First-principles data

I4/mmm CsAuCl3(112) on Cmcm Ta3N5(001) by r2SCAN+rVV10 → interface separation energy 0.585 J/m^2, minimum distance across the interface d$_{min}$ 2.41 Å, interface dipole potential 1.26 eV
Tl$_3$Mn$_2$ZrSe$_6$ in C2/m by r2SCAN+rVV10 → ρλ along the worst axis 76.9 ×10⁻¹⁶ Ω m², degree of transport spin polarisation 53 %